We ran PET-OMat-S (machine-learned potential) on CGeSnTa in P3m1, trigonal and found that its unit cell volume (Z = 1) is 75.51 Å³ and its volume per atom is 18.88 Å³.
We ran PBEsol on D022 niobium trialuminide in I4/mmm, tetragonal and found that its volume of the unit cell is 125.3 Å³ and its number of atoms in the cell is 8.
When Sc2SbSe in R-3m is calculated with PBEsol, the volume of the unit cell (hexagonal axes) is 263.4 Å³, the number of atoms in the cell is 12 and the volume per atom is 21.95 Å³.
We ran r2SCAN on Ag2Ca3NaP3 in Amm2, orthorhombic and found that its cell volume is 371.9 Å³ and its number of atoms in the cell is 18.
We ran PBEsol on Ga4HfSb4Sc3 in I4mm, tetragonal and found that its unit-cell volume (24 atoms) is 507.8 Å³.
We ran r2SCAN on C2Gd3Te2Y in P3m1, trigonal and found that its unit cell volume is 184.1 Å³ and its number of formula units Z is 1.
When La4PdPt3Si4 in Cc, monoclinic is calculated with r2SCAN, the conventional cell volume (48 atoms) is 1068 Å³.
When tristrontium diarsenide (Sr3As2) in Immm, orthorhombic is calculated with PET-OMAD-S (machine-learned potential), the unit cell volume (Z = 2) is 392.6 Å³.
We ran r2SCAN on AlInLi2Se4 in I-4, tetragonal and found that its unit cell volume is 395.7 Å³ and its number of atoms in the cell is 16.
We ran PBEsol on MgBeO2 in P3m1 and found that its unit cell volume (4 atoms) is 37.70 Å³.
We ran r2SCAN on CaCu2 in Imma, orthorhombic and found that its volume of the conventional unit cell is 218.3 Å³ and its number of atoms in the cell is 12.
When LiCa2AgCl6 in R3 is calculated with r2SCAN, the unit cell volume (hexagonal axes, Z = 3) is 735.4 Å³ and the volume per atom is 24.51 Å³.
We ran HSE06 on LiNaS in P4_2/mmc, tetragonal and found that its volume of the unit cell (Z = 2) is 118.1 Å³.
When C7H7N3O6 in P-1, triclinic is calculated with r2SCAN+rVV10, the cell volume (Z = 2) is 430.1 Å³.
We ran HSE06 on Au2CuIn in I4/mmm, tetragonal and found that its conventional cell volume (Z = 2) is 137.3 Å³ and its volume per atom is 17.16 Å³.
When Li3O8PdRu3 in R-3m, rhombohedral is calculated with PET-OMat-S (machine-learned potential), the unit cell volume (hexagonal axes, 45 atoms) is 467.1 Å³.
When P3Sr in C2/m, monoclinic is calculated with r2SCAN+rVV10, the volume of the unit cell (Z = 8) is 706.9 Å³.
We ran MACE-MPA-0 (machine-learned potential) on B2 rubidium iodide and found that its unit cell volume (Z = 1) is 90.15 Å³ and its volume per atom is 45.08 Å³.
We ran PBEsol on CuKTe in P4/nmm, tetragonal and found that its unit cell volume is 157.5 Å³ and its number of atoms in the cell is 6.
When CaCu4Mg2 in I4/mmm, tetragonal is calculated with LDA, the conventional cell volume is 221.5 Å³ and the number of formula units Z is 2.
When columbium (Nb) in Im-3m, cubic is calculated with PBEsol, the unit cell volume (2 atoms) is 34.91 Å³ and the volume per atom is 17.45 Å³.
When CaB2O4 in C2/c is calculated with r2SCAN, the cell volume V (84 atoms) is 922.3 Å³.
We ran r2SCAN on AuSc2Tl in P4/mmm, tetragonal and found that its volume of the conventional unit cell (4 atoms) is 84.92 Å³.
When aluminium tribromide (AlBr3) in P2_1/c, monoclinic is calculated with B3LYP (remark: it relaxed far from the starting structure), the volume of the conventional unit cell (Z = 4) is 1909 Å³.
We ran GFN1-xTB (tight binding) on Al2InGa3As6 in P31m and found that its cell volume (Z = 1) is 279.0 Å³.
We ran SevenNet-l3i5 (machine-learned potential) on Sn2TiZrO6 in P4/mmm and found that its cell volume is 135.4 Å³, its number of formula units Z is 1 and its volume per atom is 13.54 Å³.
We ran r2SCAN on FeNbRh2 in I4/mmm, tetragonal and found that its volume of the conventional unit cell is 115.3 Å³ and its number of atoms in the cell is 8.
We ran PBE on HfIr2Lu in Fm-3m, cubic and found that its unit cell volume is 293.1 Å³ and its number of atoms in the cell is 16.
We ran r2SCAN on La2NaS10Ta3Zr2 in Amm2, orthorhombic and found that its unit cell volume is 742.3 Å³, its number of formula units Z is 2 and its volume per atom is 20.62 Å³.
We ran PBEsol on RbLiRhF6 in P312 and found that its volume of the conventional unit cell (Z = 1) is 146.2 Å³ and its volume per atom is 16.25 Å³.
When gallium monosulfide (GaS) in R3m, rhombohedral is calculated with r2SCAN, the cell volume V (hexagonal axes, 12 atoms) is 270.7 Å³ and the volume per atom is 22.56 Å³.
When trisodium orthovanadate (Na3VO4) in R3c, rhombohedral is calculated with r2SCAN, the unit cell volume (hexagonal axes, Z = 6) is 629.3 Å³.